Simulation summary

Crystal & Space group & Theory & Result \\
\hline
La3AlS & Pm-3m & hybrid DFT (HSE06) & cell volume V 163.8 Å³; number of atoms in the cell 5 \\
Co$_3$Hf & Pm-3m & PET-OMat-S (machine-learned potential) & cell volume V 50.84 Å³; number of formula units Z 1 \\